Simulation summary

When CaAu₂ZnAl₂ [P3̄m1] is calculated with r²SCAN, the density of electronic states at εF is 0.27 per eV per atom.

We ran r2SCAN+U on Cs2LaPuO6 [Fm-3m] and found that its atomic volume is 18 A^3/atom.

We ran r²SCAN on Pd₆Au₂B [Fm3̄m] and found that its density of electronic states at εF is 0.26 per eV per atom.

When Sc₃As₂Se [C2/m] is calculated with HSE06, the electronic density of states near the Fermi level (within about 0.4 eV) is 0.254 states/eV per atom.

We ran r2SCAN with HSE06 band edges on the point defect Li_Ca in Ca₂BiO₂(AsO₄) [Cmc2₁] (in the growth limit that most favours this defect) (remark: further charges may be stable) and found that its formation energy (EF = Eg/2) is 0.27 eV.

When CsBrO₃ [R3m] is calculated with r²SCAN, the pressure coefficient of the band gap dE_g/dP is -124 meV/GPa, the calculated V(dE_g/dV) is 2.40 eV, the calculated dE_g^dir/d ln V is 2.40 eV and the bulk modulus is 19.3 GPa.

We ran r²SCAN on SrHClF₂ [P2₁/m] and found that its E above hull is 0.0 meV/atom, its cohesive energy Ec is 4.27 eV/atom and its density ρ is 3.60 g/cm3.

We ran r2SCAN+rVV10 on K₂NaSbSeS₃ [Cmc2₁] and found that its frequency of the lowest Γ-point optical mode is -17 1/cm and its highest zone-centre phonon wavenumber with the longitudinal-optical (LO) correction is 384 1/cm.

When TlCuMnTe2 [I-4m2] is calculated with r2SCAN+rVV10, the nearest-neighbour bond length d(Cu–Te) is 2.68 Å, the nearest-neighbour bond length d(Mn–Te) is 2.68 Å and the nearest-neighbour bond length d(Tl–Te) is 3.60 Å.

We ran TM on Y3Sc3C2 [C2/m] (C2/m order with 61% unlike pairs) (remark: doubtful: it includes the strain energy of another functional's geometry) and found that its ΔEf is -0.3 eV/atom.

We ran r²SCAN on Rh₂TiAl [Fm3̄m] and found that its ε′(633 nm) is 14 and its imaginary part of the relative permittivity at 633 nm is 18.

When C12H12Br2CuN2 [C2/c] is calculated with r2SCAN+rVV10, the Vzz(N) is -5.61 ×10²¹ V/m², the EFG asymmetry parameter η at the N site is 0.02, the abs(CQ) for N is 2.77 MHz, the highest N NQR frequency is 2.09 MHz, the Vzz(Cu) is -10.2 ×10²¹ V/m² and the EFG asymmetry parameter η at the Cu site is 0.05.